Formula, Space group, System, Theory, Result
ordered Zr0.5Hf0.5S1.75Se0.25, No. 8, -, EV93, calculated E_g^dir 0.715 eV
LaYScMg, No. 216, -, r²SCAN, nearest-neighbour bond length d(La–Mg) 3.38 Å; nearest-neighbour bond length d(La–Sc) 3.38 Å; nearest-neighbour bond length d(Y–Sc) 3.38 Å
Na2CdTeS, No. 156, -, r²SCAN+rVV10, conduction-band effective mass 0.17 m₀
Cd2TeSe, I-42d, "Te on Se's site, in the growth that favours it most", r²SCAN+rVV10 with HSE06 band edges, formation energy in the 0 charge state with the Fermi level at the valence band maximum 0.06 eV
CaFe2SnO6, R3, -, r²SCAN+U, N_v at 300 K 6.4e+20 cm^-3; energy separation to the next valence band of the same spin 0.00 eV; energy offset to the valence-band maximum of the other spin channel 0.19 eV
CoPd, P-3m1, "(10-10) surface, 6.8 Å film", r²SCAN, net magnetic moment μ 1.15 Bohr magnetons per atom
C16H14Cl2N4OZn, No. 2, -, r²SCAN+rVV10 shifted to the HSE06 gap, refractive index n (λ → ∞) 1.75; high-frequency dielectric constant 3.05; index of refraction n for 589 nm light 1.78; long-wavelength birefringence 0.074; 589 nm birefringence 0.083; Abbe no. 30
Y4HfZrN6, C2/m, -, SCAN+rVV10, formation energy from the elements -2.08 eV per atom